Task: estimate the HSE06 hybrid DFT result for GeSi2O6 in C2.
Answer: volume of the conventional unit cell 239.9 Å³ and number of formula units Z 2

Task: estimate the r2SCAN+D3(BJ) result for ordered BeHg0.5Zn0.5Se2 in Cm.
Answer: volume of the unit cell 336.3 Å³ and number of atoms in the cell 16

Task: estimate the PET-OMat-S (machine-learned potential) result for yttrium scandium gallium nitride (YScGaN3) in P3m1.
Answer: conventional cell volume 71.95 Å³ and number of atoms in the cell 6

Q: What does DFT-LDA give for Na2LiSbTe4 in I-4?
A: The cell volume is 501.4 Å³ and the number of formula units Z is 2.

Task: estimate the MACE-MPA-0 (machine-learned potential) result for cadmium lead sulfide (CdPbS2) in R3m.
Answer: unit cell volume (hexagonal axes) 736.9 Å³, number of atoms in the cell 24 and volume per atom 30.70 Å³

Q: What does DFT (PBE) give for HfZrO4 in I41/a?
A: The cell volume is 273.3 Å³ and the number of atoms in the cell is 24.

Task: estimate the PBE+U result for Ni2LiO2F in P4/nmm.
Answer: unit-cell volume (12 atoms) 109.2 Å³

Q: What does PET-OMat-S (machine-learned potential) give for intermetallic TaV2Ni6Mg3 in Cmmm?
A: The unit cell volume (Z = 2) is 320.2 Å³.

Task: estimate the PET-OMat-S (machine-learned potential) result for Al4Ga4P3N5 in I-42m.
Answer: volume of the conventional unit cell (32 atoms) 455.9 Å³ and volume per atom 14.25 Å³

Q: What does DFT (PBE) give for potassium lanthanum tin oxide (KLaSn2O6) in Amm2?
A: The volume of the conventional unit cell is 277.6 Å³ and the number of formula units Z is 2.

Task: estimate the r2SCAN meta-GGA result for magnesium rhodium silicide (Mg2RhSi) in P6_3/mmc.
Answer: cell volume 133.4 Å³ and number of formula units Z 2

Task: estimate the r2SCAN meta-GGA result for rutile GeO2 in P42/mnm.
Answer: unit-cell volume (Z = 2) 56.07 Å³

Q: What does r2SCANh give for Mg2GeS4 in Pnma?
A: The cell volume is 574.0 Å³ and the number of formula units Z is 4.

Q: What does DFT (PBE) give for hexagonal Ag2O in P-3m1?
A: The cell volume V (Z = 1) is 44.20 Å³.

Q: What does r2SCAN+rVV10 give for SnTlAgCl5F in P1?
A: The unit-cell volume (Z = 1) is 231.8 Å³ and the volume per atom is 25.75 Å³.

Q: What does r2SCAN+rVV10 give for Na2ZrO6H6 in R3?
A: The volume of the unit cell (hexagonal axes, Z = 3) is 417.6 Å³.